According to r²SCAN+rVV10, C3H6BrLiN2 (P21/c) has a m_e* (DOS) of 4.0 mₑ, an effective conduction band density of states (300 K) of 2e+20 cm⁻³, a splitting between the lowest and second-lowest conduction bands of 0.00 eV, a hole effective mass of 3.4 mₑ, a density of states effective mass of holes of 4.8 mₑ and an effective density of states in the valence band at 300 K of 2.7e+20 cm⁻³. According to r²SCAN, PdZnAgF6 (C2/c) has a m_e* (DOS) of 5.9 mₑ, an effective conduction band density of states (300 K) of 3.6e+20 cm⁻³, an energy offset of the next same-spin conduction band of 0.00 eV, a hole effective mass of 4.0 mₑ, a density of states effective mass of holes of 3.9 mₑ and an effective density of states in the valence band at 300 K of 2e+20 cm⁻³. According to r²SCAN, RhCsF5 (Imma) has a m_e* (DOS) of 40 mₑ, an effective conduction band density of states (300 K) of 6.3e+21 cm⁻³, an energy offset of the next same-spin conduction band of 0.46 eV, a hole effective mass of 5.5 mₑ, a density of states effective mass of holes of 9.9 mₑ and an effective density of states in the valence band at 300 K of 7.8e+20 cm⁻³. According to r²SCAN+rVV10, C19H14N2 (P-1) has a m_e* (DOS) of 4.6 mₑ, an effective conduction band density of states (300 K) of 2.5e+20 cm⁻³, a splitting between the lowest and second-lowest conduction bands of 0.04 eV, a hole effective mass of 4.9 mₑ, a density of states effective mass of holes of 6.7 mₑ and an effective density of states in the valence band at 300 K of 4.3e+20 cm⁻³.